{"formula": "Y3Pd4As4", "sg": "Immm", "xc": "DFT-r2SCAN", "cell volume V (22 atoms) [Å³]": 428.0, "volume per atom [Å³]": 19.45}
{"formula": "K2Au2SnS4", "sg": "P-1, no. 2", "xc": "optB88-vdW", "cell volume V (18 atoms) [Å³]": 487.6}